Mg3Li5 [Cmmm]; GGA-PBEsol (remark: doubtful: the cell and its end members may not have kept one structure); energy of mixing from Mg and Li in the P63/mmc structure -43.39 meV/atom